Simulation summary

[r2SCAN] Ca5Cu in C2/m: E above hull = 75 meV per atom, cohesive energy of the solid = 2.35 eV per atom, density = 2.04 g cm⁻³
[r²SCAN+rVV10] C18H18Eu2N2O22 in P-1: E above hull = 115 meV per atom, cohesive energy of the solid = 5.16 eV per atom, density = 2.52 g cm⁻³
[r²SCAN+rVV10] Pb2SCl2 in P-3m1: E above hull = 65 meV per atom, cohesive energy of the solid = 3.46 eV per atom, density = 6.02 g cm⁻³, formation energy E_f calculated with spin–orbit coupling (SOC) = -0.969 eV per atom
[r²SCAN+U] K2Co(SO4)2·6H2O in P21/c: E above hull = 0.0 meV per atom, density = 2.23 g cm⁻³ [expt.: density 2.22 g/cm³ (monoclinic, 298 K)]
[r2SCAN] AgMoO2(PO4) in P21/c: E above hull = 0.0 meV per atom, cohesive energy of the solid = 5.13 eV per atom, density = 4.81 g cm⁻³
[r2SCAN] GeNb3(PO4)6 in R3: E above hull = 1 meV per atom, cohesive energy of the solid = 5.78 eV per atom, density = 3.28 g cm⁻³
[r²SCAN+U] CaZnVF6 in P-31c: E above hull = 27 meV per atom, density = 3.76 g cm⁻³
[r2SCAN] AgVO2F2 in P21/m: E above hull = 9 meV per atom, cohesive energy of the solid = 4.70 eV per atom, density = 4.84 g cm⁻³